Calculated properties

* zinc tin diarsenide [Pmm2, No. 25]: LDA (remark: doubtful: it includes the strain energy of another functional's geometry) energy relative to the I-42d order 2.635 meV/atom